First-principles data

crystal & space group & case & method & remark & result & experiment \\
\hline
CmSeI & Pmmn & - & r²SCAN+rVV10 & - & magnitude of the Cm spin magnetic moment with spin-orbit coupling 6.58 μB & - \\
CuAuIn2Te4 & I-4 & at 300 K & r²SCAN+rVV10 & - & cubic anharmonic force as a percentage of the harmonic force at classical thermal displacements 23; percent of heat-carrying phonon scattering due to four-phonon processes 31; percentage contribution of tunneling to thermal conductivity 10 & - \\
Sr2CrNpS6 & P21/c & - & r²SCAN & - & magnetization 0.25 T & - \\
Ra2InRuO6 & Fm-3m & - & r²SCAN & - & EFG Vzz (Ru) 0.028 ×10²¹ V/m²; EFG asymmetry parameter η at the Ru site 0.00; absolute value of eQV_zz/h at the ruthenium nucleus 0.309 MHz; highest ν_NQR(Ru) 0.093 MHz; EFG Vzz (O) 10.5 ×10²¹ V/m²; EFG asymmetry parameter η at the O site 0.00 & - \\
(010) WCrO₄ surface & Cmmm & 6.7-Å-thick slab & GGA-PBEsol & not the ground state & near-Fermi-level density of states (DOS, window half-width ≈ 0.2 eV) 0.445 states/eV per atom; electron spin polarization in an energy window around EF 37.96 %; highest spin moment of any atom 2.644 μB & - \\
PbBi₂Te₄/GaS vdW heterojunction & - & - & r²SCAN+rVV10 & - & interlayer binding energy 12.8 meV/Å²; interface spacing 3.57 Å; interface dipole (ID) 0.0385 eV & - \\
ordered Zn₀.₂Hg₀.₈S₀.₈Te₀.₂ & I-4 & - & HSE & - & C13 48.85 GPa; C33 72.06 GPa; C44 27.39 GPa; Poisson's ratio (Hill) 0.346; isotropic aggregate VP 3.397 km s⁻¹; speed of sound (shear waves, polycrystal) 1.648 km s⁻¹ & - \\
Ti2Mn4SnGe & P4/mmm & double counting: fixed, bands: pbesol, kelvin: 600 & PBEsol+DMFT at 600 K with a fixed double counting & - & magnetic-ion character at the poorer band edge in DMFT, set to 0 if gapless or if a wide band determines the gap 0.00 % & - \\
KRhF₆ & R-3 & - & GGA-PBEsol & - & minimum optical phonon frequency ω_min at the Γ point (imaginary modes negative) 45.09 cm^-1 & - \\
As₂SeS₂ & R-3m & - & r²SCAN & - & r²SCAN energy gap without spin-orbit interaction 0.90 eV & As2SeS2 (amorphous): optical gap 2.1 eV \\
Co2Ga & Pnma & - & r²SCAN & - & nearest-neighbour bond length d(Co–Ga) 2.49 Å & - \\
Sr₅Ge₂Si & I4/mcm & - & r²SCAN & - & EFG Vzz (Ge) 11.1 ×10²¹ V/m²; EFG asymmetry parameter η at the Ge site 0.13; absolute value of eQV_zz/h at the germanium nucleus 52.4 MHz; highest ν_NQR(Ge) 8.72 MHz; EFG Vzz (Si) -0.40 ×10²¹ V/m²; EFG asymmetry parameter η at the Si site 0.00 & - \\
Ru₄NiAu & P4/mmm & - & r²SCAN & - & formation energy from the elements 0.21 eV per atom & - \\
TiTaMo₂ & F-43m & - & r²SCAN & - & near-Fermi-level density of states (DOS, window half-width ≈ 0.2 eV) 1.079 states/eV per atom; average vF 5.326 10⁵ m/s; polarization-averaged intraband plasma energy 7.603 eV; direction-averaged ρλ 5.155 10⁻¹⁶ Ω m² & - \\
Mn₂FeCuN & P4/mmm & - & r²SCAN+SOC & - & μ_orb of Cu (spins ∥ c) 0.015 μB; orbital moment per Cu atom (M ∥ a) 0.016 μB & - \\
Li₃Al & Pm-3m & - & r²SCAN & - & second-largest principal plasma energy ħω_p as a fraction of the largest 1; solar absorptance of a flat surface 14 %; visible light transmission (VLT) at 10 nm film thickness 45 %; localised surface plasmon Q factor (−ε1/ε2) for 633 nm light 3.23; reflectance at 633 nm 88 %; polarization-dependent reflectance difference (633 nm) 0 points & - \\
amorphous Fe71B21Si8 & - & - & r²SCAN & a learned potential made the glass & vibrational specific heat (harmonic, T = 100 K) 0.232 J g⁻¹ K⁻¹; vibrational specific heat (harmonic, T = 150 K) 0.338 J g⁻¹ K⁻¹; vibrational specific heat (harmonic, T = 200 K) 0.405 J g⁻¹ K⁻¹; vibrational specific heat (harmonic, T = 250 K) 0.448 J g⁻¹ K⁻¹; vibrational specific heat (harmonic, T = 300 K) 0.477 J g⁻¹ K⁻¹; vibrational specific heat (harmonic, T = 400 K) 0.510 J g⁻¹ K⁻¹ & - \\
Ca₃AuN & Pm-3m & ε = +2.4% along [001], all other strain components zero & HSE & - & calculated Eg 0.00 eV & - \\
Ag₂ZnI₄ & I-4 & - & GFN1-xTB (tight binding) & - & minimum optical phonon frequency ω_min at the Γ point (imaginary modes negative) 40.28 cm^-1 & - \\
C₁₀H₂₈Cl₄P₄Si & P-1 & - & r²SCAN+rVV10 & - & 3p orbital population per Cl atom (occupied states) 5.5; normalized first moment of the occupied Cl 3p projected density of states about the VBM -2.22 eV & - \\
MnZrF6 & R-3 & - & r²SCAN+U & - & K0 7 GPa & - \\
MoNi₁₂Al₃ & P4/mmm & - & r²SCAN & - & average Bader volume of Mo 12.5 Å³; average Bader volume of Ni 12.5 Å³; average Bader volume of Al 5.1 Å³ & - \\
TiPtCuIn & F-43m & - & r²SCAN & - & real dielectric function ε1(633 nm) 4.3; ε″(633 nm) 16 & - \\
Na2PbP4O12 & P4/nbm & - & r²SCAN & - & formation energy from the elements -2.31 eV per atom & - \\